| Compound | Space group | System | Method | Remark | Result |
|---|---|---|---|---|---|
| rhombohedral CsPrS2 | R-3m | antisite Cs on the Pr sublattice (CsPr) | r2SCAN+rVV10 with HSE06 band edges | further charges may be stable | zero-phonon line for electron capture in charge state -1 1.91 eV; reorganization energy for electron capture by the q = -1 defect 0.53 eV; average vibrational quantum for electron capture by a centre of charge -1 20 meV; lower-bound estimate of the Huang–Rhys parameter S for electron trapping in charge state -1 27.0; classical barrier for nonradiative electron capture in the -1 charge state 0.89 eV; emission peak energy for radiative electron capture in charge state -1 1.38 eV |
| orthorhombic AgMgVO4 | Pnma | antisite Mg on the Ag sublattice (Mg_Ag) | r2SCAN with HSE06 band edges | further charges may be stable | ZPL for capture of a valence-band hole (initial charge state 0) 3.00 eV |